DFT results

| compound | space group | functional | result |
|---|---|---|---|
| PtAg$_{2}$O$_{4}$ | C2/m | DFT (r2SCAN) | energy above the convex hull 96 meV per atom; cohesion energy 3.53 eV atom⁻¹; DOS at E$_{F}$ 0.19 per eV per atom; unenhanced Sommerfeld coefficient γ 3.15 mJ/(mol K²); ρ$_{calc}$ 8.74 g cm⁻³; formation enthalpy with spin-orbit coupling -0.293 eV atom⁻¹ |
| SrCoSn2 | Cmcm | DFT (r2SCAN) | energy above the convex hull 155 meV per atom; cohesion energy 3.56 eV atom⁻¹; DOS at E$_{F}$ 0.46 per eV per atom; unenhanced Sommerfeld coefficient γ 4.36 mJ/(mol K²); ρ$_{calc}$ 6.71 g cm⁻³; formation enthalpy with spin-orbit coupling -0.298 eV atom⁻¹ |
| Y2Pt4SnGe3 | P-4m2 | DFT (r2SCAN) | energy above the convex hull 64 meV per atom; cohesion energy 5.49 eV atom⁻¹; DOS at E$_{F}$ 0.63 per eV per atom; unenhanced Sommerfeld coefficient γ 14.9 mJ/(mol K²); ρ$_{calc}$ 11.27 g cm⁻³; formation enthalpy with spin-orbit coupling -0.885 eV atom⁻¹ |
| Co$_{3}$Ta$_{4}$Y$_{2}$C$_{3}$ | C2/c | DFT (r2SCAN) | energy above the convex hull 57 meV per atom; cohesion energy 6.85 eV atom⁻¹; DOS at E$_{F}$ 0.42 per eV per atom; unenhanced Sommerfeld coefficient γ 11.8 mJ/(mol K²); ρ$_{calc}$ 10.63 g cm⁻³; formation enthalpy with spin-orbit coupling -0.432 eV atom⁻¹ |
| MoMnIrSi | F-43m | DFT (r2SCAN) | energy above the convex hull 96 meV per atom; cohesion energy 5.61 eV atom⁻¹; DOS at E$_{F}$ 0.27 per eV per atom; unenhanced Sommerfeld coefficient γ 2.56 mJ/(mol K²); ρ$_{calc}$ 11.49 g cm⁻³; formation enthalpy with spin-orbit coupling -0.442 eV atom⁻¹ |
| Ga$_{3}$Pd$_{2}$Ca$_{3}$Ge | P-62m | DFT (r2SCAN) | energy above the convex hull 117 meV per atom; cohesion energy 3.61 eV atom⁻¹; DOS at E$_{F}$ 0.29 per eV per atom; unenhanced Sommerfeld coefficient γ 6.21 mJ/(mol K²); ρ$_{calc}$ 5.56 g cm⁻³ |
| GaZnMgSc | F-43m | DFT (r2SCAN) | energy above the convex hull 82 meV per atom; cohesion energy 2.89 eV atom⁻¹; DOS at E$_{F}$ 0.26 per eV per atom; unenhanced Sommerfeld coefficient γ 2.48 mJ/(mol K²); ρ$_{calc}$ 4.76 g cm⁻³ |
| AgIr$_{3}$Sc$_{4}$ | R-3m | DFT (r2SCAN) | energy above the convex hull 18 meV per atom; cohesion energy 5.96 eV atom⁻¹; DOS at E$_{F}$ 0.53 per eV per atom; unenhanced Sommerfeld coefficient γ 10.00 mJ/(mol K²); ρ$_{calc}$ 10.4 g cm⁻³; formation enthalpy with spin-orbit coupling -0.900 eV atom⁻¹ |
| Zn$_{13}$Au | C2/m | DFT (r2SCAN) | energy above the convex hull 47 meV per atom; cohesion energy 1.62 eV atom⁻¹; DOS at E$_{F}$ 0.21 per eV per atom; unenhanced Sommerfeld coefficient γ 6.7 mJ/(mol K²); ρ$_{calc}$ 8.42 g cm⁻³; formation enthalpy with spin-orbit coupling -0.009 eV atom⁻¹ |
| Pd$_{4}$SrSbAs$_{2}$ | P4/mmm | DFT (r2SCAN) | energy above the convex hull 30 meV per atom; cohesion energy 3.98 eV atom⁻¹; DOS at E$_{F}$ 0.41 per eV per atom; unenhanced Sommerfeld coefficient γ 7.84 mJ/(mol K²); ρ$_{calc}$ 8.26 g cm⁻³; formation enthalpy with spin-orbit coupling -0.660 eV atom⁻¹ |
| GaInCa$_{3}$ | Cmcm | DFT (r2SCAN) | energy above the convex hull 74 meV per atom; cohesion energy 2.72 eV atom⁻¹; DOS at E$_{F}$ 0.41 per eV per atom; unenhanced Sommerfeld coefficient γ 4.80 mJ/(mol K²); ρ$_{calc}$ 3.41 g cm⁻³ |
| GaCa$_{2}$SrN | P4/mmm | r2SCAN+rVV10 | energy above the convex hull 92 meV per atom; cohesion energy 3.51 eV atom⁻¹; DOS at E$_{F}$ 0.43 per eV per atom; unenhanced Sommerfeld coefficient γ 5.10 mJ/(mol K²); ρ$_{calc}$ 3.42 g cm⁻³ |
| Pt$_{7}$LaSb$_{2}$P$_{2}$ | I4/mmm | DFT (r2SCAN) | energy above the convex hull 122 meV per atom; cohesion energy 5.28 eV atom⁻¹; DOS at E$_{F}$ 0.35 per eV per atom; unenhanced Sommerfeld coefficient γ 10.0 mJ/(mol K²); ρ$_{calc}$ 12.73 g cm⁻³; formation enthalpy with spin-orbit coupling -0.609 eV atom⁻¹ |
| Co4RhPd | F-43m | DFT (r2SCAN) | energy above the convex hull 13 meV per atom; cohesion energy 4.74 eV atom⁻¹; DOS at E$_{F}$ 0.91 per eV per atom; unenhanced Sommerfeld coefficient γ 12.84 mJ/(mol K²); ρ$_{calc}$ 10.09 g cm⁻³ |
| SrPt5Ga2 | Immm | DFT (r2SCAN) | energy above the convex hull 22 meV per atom; cohesion energy 5.23 eV atom⁻¹; DOS at E$_{F}$ 0.31 per eV per atom; unenhanced Sommerfeld coefficient γ 5.84 mJ/(mol K²); ρ$_{calc}$ 14.06 g cm⁻³; formation enthalpy with spin-orbit coupling -0.708 eV atom⁻¹ |
| Ca6Cu2N | P21/c | DFT (r2SCAN) | energy above the convex hull 40 meV per atom; cohesion energy 3.10 eV atom⁻¹; DOS at E$_{F}$ 0.47 per eV per atom; unenhanced Sommerfeld coefficient γ 9.90 mJ/(mol K²); ρ$_{calc}$ 2.61 g cm⁻³ |
| ZnCuTi | P4/nmm | DFT (r2SCAN) | energy above the convex hull 85 meV per atom; cohesion energy 3.48 eV atom⁻¹; DOS at E$_{F}$ 0.29 per eV per atom; unenhanced Sommerfeld coefficient γ 2.04 mJ/(mol K²); ρ$_{calc}$ 6.95 g cm⁻³ |
| La$_{8}$SiP$_{3}$Cl$_{4}$ | R-3m | r2SCAN+rVV10 | energy above the convex hull 0.0 meV per atom; cohesion energy 5.29 eV atom⁻¹; DOS at E$_{F}$ 0.50 per eV per atom; unenhanced Sommerfeld coefficient γ 18.9 mJ/(mol K²); ρ$_{calc}$ 5.27 g cm⁻³ |
| AlPd$_{4}$Ni | Cmmm | DFT (r2SCAN) | energy above the convex hull 6 meV per atom; cohesion energy 4.55 eV atom⁻¹; DOS at E$_{F}$ 0.51 per eV per atom; unenhanced Sommerfeld coefficient γ 7.20 mJ/(mol K²); ρ$_{calc}$ 10.18 g cm⁻³ |
| Sc6RuSn2 | P-62m | DFT (r2SCAN) | energy above the convex hull 32 meV per atom; cohesion energy 4.69 eV atom⁻¹; DOS at E$_{F}$ 0.45 per eV per atom; unenhanced Sommerfeld coefficient γ 9.63 mJ/(mol K²); ρ$_{calc}$ 4.98 g cm⁻³; formation enthalpy with spin-orbit coupling -0.586 eV atom⁻¹ |
| SrAu2Zn3 | C2/m | DFT (r2SCAN) | energy above the convex hull 41 meV per atom; cohesion energy 2.62 eV atom⁻¹; DOS at E$_{F}$ 0.30 per eV per atom; unenhanced Sommerfeld coefficient γ 4.26 mJ/(mol K²); ρ$_{calc}$ 9.11 g cm⁻³; formation enthalpy with spin-orbit coupling -0.459 eV atom⁻¹ |
| Al$_{3}$Pt$_{4}$Ca$_{2}$Si | P-4m2 | DFT (r2SCAN) | energy above the convex hull 32 meV per atom; cohesion energy 5.30 eV atom⁻¹; DOS at E$_{F}$ 0.45 per eV per atom; unenhanced Sommerfeld coefficient γ 10.6 mJ/(mol K²); ρ$_{calc}$ 8.86 g cm⁻³; formation enthalpy with spin-orbit coupling -1.051 eV atom⁻¹ |
| RhNiTa$_{2}$ | P4mm | DFT (r2SCAN) | energy above the convex hull 31 meV per atom; cohesion energy 6.88 eV atom⁻¹; DOS at E$_{F}$ 0.47 per eV per atom; unenhanced Sommerfeld coefficient γ 4.44 mJ/(mol K²); ρ$_{calc}$ 14.41 g cm⁻³; formation enthalpy with spin-orbit coupling -0.386 eV atom⁻¹ |
| ZnCuAs | F-43m | DFT (r2SCAN) | energy above the convex hull 88 meV per atom; cohesion energy 2.81 eV atom⁻¹; DOS at E$_{F}$ 0.23 per eV per atom; unenhanced Sommerfeld coefficient γ 1.62 mJ/(mol K²); ρ$_{calc}$ 7.08 g cm⁻³ |